[r2SCAN meta-GGA] HfCuZn2 (space group Cmcm): E above hull = 51 meV/atom, crystal binding energy relative to isolated atoms = 3.50 eV per atom, electronic DOS g(E_F) = 0.56 per eV per atom, γ_bare = 5.24 mJ/(mol K²), crystal density = 10.11 g/cc, DFT+SOC formation energy = -0.195 eV per atom
[r2SCAN meta-GGA] CoNiSi (space group Pnma): E above hull = 16 meV/atom, crystal binding energy relative to isolated atoms = 5.09 eV per atom, electronic DOS g(E_F) = 0.43 per eV per atom, γ_bare = 3.06 mJ/(mol K²), crystal density = 7.68 g/cc
[r2SCAN meta-GGA] Sc2AlGe2 (space group P4/mbm): E above hull = 12 meV/atom, crystal binding energy relative to isolated atoms = 4.61 eV per atom, electronic DOS g(E_F) = 0.36 per eV per atom, γ_bare = 4.30 mJ/(mol K²), crystal density = 4.79 g/cc
[r2SCAN meta-GGA] glassy Cu55Fe21Al19P5 (remark: a learned potential made the glass; some cells are partly ordered): phonon entropy S_ph (T = 300 K) = 3.76 k_B per atom, zero point energy E_ZP = 35.6 meV/atom
[PBEsol+DMFT] RhPtNi2 (space group I-4m2), (100) facet, 3.6 Å film: Sommerfeld coefficient = 54.64 mJ/(mol K²)
[DFT (PBEsol)] Au3TaSe4 (space group P-43m): wavenumber of the lowest-lying optical phonon at the Brillouin zone centre (negative if imaginary) = 32.21 cm-1, C_p(300 K) = 192.72 J/(mol K), standard entropy at 298.15 K = 348.96 J/(mol K), n_e − n_o = 0.000
[PBEsol+DMFT] ZrNbSi (space group Ima2), on the lattice of ZrWSi: Sommerfeld coefficient = 4.440 mJ/(mol K²)
[r²SCAN+rVV10] Sr6RhIr (space group Amm2): E above hull = 31 meV/atom, crystal binding energy relative to isolated atoms = 3.28 eV per atom, electronic DOS g(E_F) = 0.61 per eV per atom, γ_bare = 11.44 mJ/(mol K²), crystal density = 4.71 g/cc, DFT+SOC formation energy = -0.130 eV per atom